When Hf3Ni6P5 (space group Pmmn) is calculated with r2SCAN, the energy above hull is 38 meV/atom, the cohesive energy is 5.51 eV/atom, the states at Fermi level is 0.39 per eV per atom, the unenhanced Sommerfeld coefficient is 12.9 mJ/(mol K²), the density is 9.55 g/cm³ and the formation energy with spin-orbit coupling is -0.942 eV/atom.

We ran r2SCAN on CaNi2Sn3 (space group C2/m) and found that its energy above hull is 105 meV/atom, its cohesive energy is 3.82 eV/atom, its states at Fermi level is 0.41 per eV per atom, its unenhanced Sommerfeld coefficient is 5.76 mJ/(mol K²), its density is 6.97 g/cm³ and its formation energy with spin-orbit coupling is -0.290 eV/atom.

When monoclinic GeS$_{2}$Se$_{2}$Si (space group C2) is calculated with PET-OMAD-S (machine-learned potential), the lowest optical phonon at the zone centre (negative if imaginary) is 56.04 cm⁻¹, the mean linear thermal expansion coefficient at 300 K is 10.05 10⁻⁶/K, the mean Grüneisen parameter at 300 K is 0.331, the heat capacity at constant pressure at 300 K is 133.14 J/(mol K) and the entropy at 298.15 K is 190.98 J/(mol K).

We ran r2SCAN on monoclinic In$_{2}$Sn (space group C2/m) and found that its cohesive energy is 2.64 eV/atom, its states at Fermi level is 0.44 per eV per atom, its unenhanced Sommerfeld coefficient is 3.12 mJ/(mol K²), its density is 7.05 g/cm³ and its formation energy with spin-orbit coupling is 0.048 eV/atom.

We ran r2SCAN on rhombohedral Al$_{7}$Pd$_{2}$Sc$_{3}$ (space group R$\bar{3}$m) and found that its energy above hull is 25 meV/atom, its cohesive energy is 4.46 eV/atom, its states at Fermi level is 0.47 per eV per atom, its unenhanced Sommerfeld coefficient is 13.2 mJ/(mol K²) and its density is 4.30 g/cm³.

We ran PBEsol+DMFT at 600 K with a fixed double counting on cubic NbTi$_{2}$Zn (space group F$\bar{4}$3m) (double counting: fixed, bands: pbesol, kelvin: 600) and found that its magnetic ions' share of the states at the poorer edge of the gap by DMFT, taken as 0 if there is no gap or a wide band sets it is 0.00 % and its electronic heat capacity coefficient by DMFT is 21.48 mJ/(mol K²).

We ran r2SCAN+U on tetragonal NiO$_{2}$Rb$_{2}$ (space group I4/mmm) and found that its vibrational entropy (50 K) is 29.5 J/(mol K), its vibrational entropy (100 K) is 76.0 J/(mol K), its vibrational entropy (200 K) is 140.5 J/(mol K), its vibrational entropy (298 K) is 183.0 J/(mol K), its vibrational entropy (600 K) is 264.0 J/(mol K) and its vibrational entropy (1000 K) is 326.0 J/(mol K).

We ran r2SCAN on hexagonal BLi (space group P6$_{3}$/mmc) and found that its energy above hull is 31 meV/atom, its cohesive energy is 4.09 eV/atom, its states at Fermi level is 0.17 per eV per atom, its unenhanced Sommerfeld coefficient is 0.82 mJ/(mol K²) and its density is 1.36 g/cm³.

When Li4LaCu3F12 (space group Im-3) is calculated with r2SCAN+U, the energy above hull is 37 meV/atom, the states at Fermi level is 0.76 per eV per atom, the unenhanced Sommerfeld coefficient is 36.0 mJ/(mol K²) and the density is 4.74 g/cm³.

We ran r2SCAN+rVV10 on amorphous As$_{8}$Sb$_{18}$Te$_{47}$Se$_{27}$ (at.%) (remark: a learned potential made the glass) and found that its vibrational entropy at 300 K is 5.80 k_B per atom and its zero-point energy is 19.3 meV/atom.

When rhombohedral Rh$_{2}$SrZn (space group R$\bar{3}$m) is calculated with r2SCAN, the cohesive energy is 3.88 eV/atom, the states at Fermi level is 0.64 per eV per atom, the unenhanced Sommerfeld coefficient is 6.08 mJ/(mol K²) and the density is 6.72 g/cm³.

We ran r2SCAN on tetragonal MgO$_{6}$PtTe (space group P4$_{2}$nm) and found that its vibrational entropy (50 K) is 5.4 J/(mol K), its vibrational entropy (100 K) is 27.9 J/(mol K), its vibrational entropy (200 K) is 85.5 J/(mol K), its vibrational entropy (298 K) is 141.3 J/(mol K), its vibrational entropy (600 K) is 270.0 J/(mol K) and its vibrational entropy (1000 K) is 378.0 J/(mol K).

We ran r2SCAN on monoclinic Ge$_{3}$PtY$_{3}$ (space group C2/m) and found that its energy above hull is 13 meV/atom, its cohesive energy is 5.32 eV/atom, its states at Fermi level is 0.49 per eV per atom, its unenhanced Sommerfeld coefficient is 7.98 mJ/(mol K²), its density is 7.54 g/cm³ and its formation energy with spin-orbit coupling is -1.072 eV/atom.

When Ga$_{2}$O$_{8}$Si$_{2}$Sr feldspar is calculated with r2SCAN, the isochoric heat capacity (50 K) is 44 J/(mol K), the isochoric heat capacity (100 K) is 101 J/(mol K), the isochoric heat capacity (200 K) is 176 J/(mol K), the isochoric heat capacity (298 K) is 222 J/(mol K), the isochoric heat capacity (600 K) is 286 J/(mol K) and the isochoric heat capacity (1000 K) is 308 J/(mol K).

When Sr3Nb2TiO9 (space group P-3m1) is calculated with PBEsol+DMFT, the electronic heat capacity coefficient γ is 13.94 mJ/(mol K²).

When tetragonal PtRu (space group P4/mmm) is calculated with PBEsol+DMFT, the electronic heat capacity coefficient γ is 7.690 mJ/(mol K²).

We ran r2SCAN on hexagonal FeS$_{6}$Ta$_{3}$ (space group P6$_{3}$22) and found that its isochoric heat capacity (50 K) is 42 J/(mol K), its isochoric heat capacity (100 K) is 108 J/(mol K), its isochoric heat capacity (200 K) is 189 J/(mol K), its isochoric heat capacity (298 K) is 218 J/(mol K), its isochoric heat capacity (600 K) is 241 J/(mol K) and its isochoric heat capacity (1000 K) is 246 J/(mol K).

We ran r2SCAN+rVV10 on amorphous Nb$_{2}$O$_{5}$–TiO$_{2}$–Ga$_{2}$O$_{3}$ (45.7 mol% Nb$_{2}$O$_{5}$, 42.5 mol% TiO$_{2}$, 11.8 mol% Ga$_{2}$O$_{3}$) (remark: a learned potential made the glass) and found that its vibrational entropy at 300 K is 2.26 k_B per atom and its zero-point energy is 72.7 meV/atom.

When MgNiZn3 (space group P1) is calculated with r2SCAN, the energy above hull is 70 meV/atom, the cohesive energy is 2.32 eV/atom, the states at Fermi level is 0.28 per eV per atom, the unenhanced Sommerfeld coefficient is 3.30 mJ/(mol K²) and the density is 6.52 g/cm³.

When Ag3BiCd2O6 (space group C2/m) is calculated with r2SCAN, the volume at 300 K is 15.85 Å³/atom, the density at 300 K is 7.45 g/cm³, the static bulk modulus is 96 GPa, the bulk modulus at 0 K is 94 GPa, the bulk modulus at 300 K is 93 GPa and the heat capacity at constant pressure at 300 K is 256 J/(mol K).

We ran PBEsol+DMFT on La3Ru2Ge3 (space group C2/m) and found that its electronic heat capacity coefficient γ is 11.832 mJ/(mol K²).

We ran PBEsol+DMFT on tetragonal BaMnP (space group P4/nmm) and found that its electronic heat capacity coefficient γ is 31.41 mJ/(mol K²).

When tetragonal GaMg$_{2}$Ti (space group P4/mmm) is calculated with PBEsol+DMFT, the electronic heat capacity coefficient γ is 8.028 mJ/(mol K²).

When A15 SiV$_{3}$ is calculated with r2SCAN, the energy above hull is 0.0 meV/atom, the cohesive energy is 5.18 eV/atom, the states at Fermi level is 1.21 per eV per atom, the unenhanced Sommerfeld coefficient is 11.40 mJ/(mol K²) and the density is 5.87 g/cm³. Measurements on SiV3 (Pm-3n) find a Sommerfeld coefficient of 55.6 mJ/(mol K²) (A15) and a density of 5.74 g/cm³ (specific gravity).